Computed values

With r²SCAN+rVV10, we obtain for Mg2Sc2Se5 in #10 an E_form of -1.75 eV per atom.
Calculations on Sc2PAs in #166 with r2SCAN yield an elastic modulus C33 of 167.3 GPa, an elastic modulus C44 of 76.62 GPa, a νH of 0.226, an aggregate compressional wave velocity VP of 6.664 km s⁻¹, a speed of sound (shear waves, polycrystal) of 3.964 km s⁻¹ and a Debye characteristic temperature from elastic data of 483.7 K.
With Meep, on r²SCAN with the gap of HSE06, we obtain for ZnPo in #216 an extinction ratio of the wire-grid polarizer at 365 nm of 22.9 dB and a transmittance of the wire-grid polarizer at 365 nm of 68 %.
With r²SCAN+rVV10, we obtain for K6H2I3Br in #12 a closest K–H contact distance of 3.04 angstrom, a closest K–Br contact distance of 3.24 angstrom and a closest K–I contact distance of 3.36 angstrom.
Calculations on CaCoRuP2 in #119 with r2SCAN yield a σ_abs/V for a small spherical nanoparticle in water at λ = 400–700 nm of 20 μm²/μm³ and a σ_abs/V for a small spherical nanoparticle in water at λ = 700–1350 nm of 6.9 μm²/μm³.
With HSE06 + spin-orbit coupling, we obtain for electrons in Al2HfO5 in Cmcm a thermopower S with 1e+18 carriers/cm³ at 900 K of -652 uV/K, a thermopower S with 1e+19 carriers/cm³ at 900 K of -456 uV/K, a thermopower S with 1e+20 carriers/cm³ at 900 K of -275 uV/K and a thermopower S with 1e+21 carriers/cm³ at 900 K of -129 uV/K.
Calculations on Rb2USb3O12 in #166 with r2SCAN yield a n(Rb 4p) per atom summed over filled states of 6.0, an occupied Rb 4p band center relative to the Fermi level of -8.80 eV, a n(U 6d) per atom summed over filled states of 1.7, an occupied U 6d band center relative to the Fermi level of -3.36 eV, a n(U 5f) per atom summed over filled states of 2.5 and an occupied U 5f band center relative to the Fermi level of -1.99 eV.
Calculations on CSe2 in P42/mnm with rVV10 yield an average volume per atom of 29.4 A^3/atom.
Calculations on the (100) surface of fluor-topaz (Al2SiO4F2) (outermost layer half a plane of O2F4, subsurface 2 Al) with r2SCAN yield an occupied surface-state energy relative to the VBM of 1.06 eV, an energy separation of unfilled surface states below the conduction-band bottom of 0.40 eV and a direction-averaged surface stress (tensile positive) of 0.0 N/m.
Calculations on NaBiNiO4 in #74 with r²SCAN+U yield a Ni-projected spin moment magnitude from a calculation with spin-orbit coupling of 1.70 Bohr magnetons.
Calculations on KGdTe4 in P4/nbm (at 600 K) with r²SCAN+rVV10 yield a wavenumber below which vibrational modes carry 50% of the heat current of 36 cm-1 and a wavenumber below which vibrational modes carry 90% of the heat current of 81 cm-1.
Calculations on C10H12ClN3O in P-1 with r²SCAN+rVV10 shifted to the HSE06 gap yield a static index of refraction (electronic only) of 1.77, an optical dielectric constant of 3.14, a refractive index at 589 nm of 1.82, a long-wavelength birefringence of 0.374, a 589 nm birefringence of 0.425 and a constringence of 23.
With PBEsol, we obtain for CdHfF6 in #225 (external pressure of 16 GPa) (remark: without LO-TO splitting) a top zone-centre optical mode of 798 cm-1.
With mTASK, we obtain for cubic perovskite BaZrO3 (using the r²SCAN-relaxed structure) a calculated band gap Eg of 4.69 eV. As measured, it has a band gap of 5.3 eV (cubic perovskite).
Calculations on Ta4FeGe in P4/mcc with r2SCAN yield an E_form of -0.20 eV per atom.
With PBEsol, we obtain for a Ge-for-Sn substitution (Ge(Sn)) in HfZrSn in #129 (1 out of 8) an electronic DOS in a window of about ±0.4 eV centered on the Fermi energy of 0.769 states/eV per atom.